Computed values

| formula | symmetry | functional | result |
|---|---|---|---|
| Zn2AuMg | #139 | r2SCAN | unit cell volume 125.3 Å³; number of formula units Z 2 |
| Ga2AlSb3 | Cmc21 | PET-OMat-S (machine-learned potential) | unit cell volume (24 atoms) 722.5 Å³ |